crystal, symmetry, functional, result
Na₃Cd₂TcO₆, C2/m, r2SCAN, mean Bader charge (Na) 0.87 e; mean Bader charge (Cd) 1.24 e; mean Bader charge (Tc) 2.31 e; mean Bader charge (O) -1.23 e
MgSn2Se4, C2, r2SCAN+rVV10, mean Bader charge (Mg) 1.64 e; mean Bader charge (Sn) 1.12 e; mean Bader charge (Se) -0.97 e
La₂Co₃Ge, R3̄m, r2SCAN, mean Bader charge (La) 1.18 e; mean Bader charge (Co) -0.44 e; mean Bader charge (Ge) -1.04 e
Ga₂S₃, P2₁/c, r2SCAN, mean Bader charge (Ga) 1.32 e; mean Bader charge (S) -0.88 e
Sc₄As₃Te, Cmmm, r2SCAN, mean Bader charge (Sc) 1.65 e; mean Bader charge (As) -1.76 e; mean Bader charge (Te) -1.32 e
MgZn₂Ga₃, R3̄m, r2SCAN, mean Bader charge (Mg) 1.56 e; mean Bader charge (Zn) 0.00 e; mean Bader charge (Ga) -0.52 e
BaCaMgSe3, Cmcm, r2SCAN+rVV10, mean Bader charge (Ba) 1.48 e; mean Bader charge (Ca) 1.48 e; mean Bader charge (Mg) 1.63 e; mean Bader charge (Se) -1.53 e
SrPdPtGa₂, P4/nmm, r2SCAN, mean Bader charge (Sr) 1.43 e; mean Bader charge (Pd) -0.75 e; mean Bader charge (Pt) -1.45 e; mean Bader charge (Ga) 0.38 e
Sr₂FeOsO₆, Fm3̄m, r2SCAN+U, mean Bader charge (Sr) 1.64 e; mean Bader charge (Fe) 1.94 e; mean Bader charge (Os) 2.35 e; mean Bader charge (O) -1.26 e
Sr₄RhGe, C2/c, r2SCAN, mean Bader charge (Sr) 1.13 e; mean Bader charge (Rh) -2.06 e; mean Bader charge (Ge) -2.45 e
SrPbI₄, P2/m, r2SCAN+rVV10, mean Bader charge (Sr) 1.53 e; mean Bader charge (Pb) 1.01 e; mean Bader charge (I) -0.63 e
CsNa₂TlF₆, R3, r2SCAN, mean Bader charge (Cs) 0.92 e; mean Bader charge (Na) 0.91 e; mean Bader charge (Tl) 1.89 e; mean Bader charge (F) -0.77 e